Calculated properties

According to HSE06+D3, CO2 (#60) (P = 4 GPa) has a longest distance from C to its first shell of neighbours of 1.160 Å and a change in volume of -22.54 %.
At the HSE06+D3 level, C8H10N2O6 (#1) (P = 3 GPa) shows a longest distance from C to its first shell of neighbours of 1.319 Å and a change in volume of -13.53 %.